Simulation summary

| Formula | Symmetry | System | Theory | Remark | Result |
|---|---|---|---|---|---|
| LaSrC4 | C2/m | - | r²SCAN | - | real part of the relative permittivity at 633 nm -0.53; imaginary relative permittivity (2nk) at 633 nm 0.61 |
| NiFe5Ta6 | Immm | - | r²SCAN | - | Ni local moment -0.47 μ_B |
| IrOI2 | Immm | - | HSE06+D3(BJ) | - | calculated Eg 0.0 eV |
| Nb3Se4 | P63/m | - | r²SCAN | - | thermal expansion coefficient along the a axis at 300 K 8.7 ppm/°C; thermal expansion coefficient along the b axis at 300 K 8.7 ppm/°C; coefficient of thermal expansion (CTE) in the c direction at 300 K 10.4 ppm/°C |
| Ga4Zn5Ag | R-3m | - | r²SCAN | metallic, and in good metals electrons carry most of the heat | bulk/shear modulus ratio 3.64; compressional wave velocity 3.77 km s⁻¹; transverse speed of sound 1.69 km s⁻¹; average sound velocity 1.91 km s⁻¹; Debye temperature TD 225 K; κ_min 0.63 W m-1 K-1 |
| I4/mmm WSi2(101) on Imma Zn2SnO4(100) [spinel (110)] | - | - | r2SCAN+rVV10 with HSE06 band edges | this method failed a lab check: a barrier's change between two metals on one substrate | Schottky barrier to the conduction band 1.46 eV; Schottky barrier to the valence band 1.36 eV |
| Sn7Si | R3m | +1.5% biaxial strain in the (11-20) plane | r2SCAN+SOC | - | near-Fermi-level density of states (DOS, window half-width ≈ 0.2 eV) 0.051 states/eV per atom |
| RaSi7N10 | Pc | - | r²SCAN | - | convex hull distance ΔE_hull 0.0 meV/atom; E_coh 5.89 eV/atom; D_calc 4.35 g/cm³; E_form (SOC) -1.335 eV/atom |
| IrNi2Ag | R-3m | - | HSE | - | softest optical mode frequency at q = 0 (negative if unstable) 61.82 cm^-1 |
| Pt6Ca2BP | Pmmn | - | r²SCAN | - | plasma frequency 2.80 eV; Fermi velocity vF (rms) 3.91 ×10⁵ m/s; product of electrical resistivity ρ and carrier mean free path λ 27.3 ×10⁻¹⁶ Ω m²; lowest plasma frequency ωp 2.54 eV; maximum plasma frequency 2.99 eV; product of resistivity and electron mean free path along the most favourable axis 21.8 ×10⁻¹⁶ Ω m² |
| Ni5SrAs3 | Cmcm | - | r²SCAN | - | elastic constant C11 212 GPa; elastic constant C12 67.2 GPa; elastic constant C13 102 GPa; elastic constant C22 249 GPa; elastic constant C23 95.9 GPa; elastic constant C33 203 GPa |
| UCe2N4 | Pbam | - | r²SCAN | - | occupation n_5f per U atom 2.6; occupied U 5f band centre relative to EF -2.36 eV; occupation n_2p per N atom 3.8; occupied N 2p band centre relative to EF -3.27 eV |